Simulation summary

AcAgTe₂ [P-42₁m, no. 113]
functional: r2SCAN+rVV10
net magnetic moment: 0.00 μB/formula unit

I₂LuO₂Sm [P4mm, no. 99]
functional: r²SCAN
remark: 4f moments left out
total magnetic moment: 0.00 μB per formula unit